Computed values

Crystal; Symmetry; Method; Unit-cell volume [Å³]; Number of formula units Z; Volume per atom [Å³]
LiSrN; #131; PBEsol; 106.1; 2; 17.68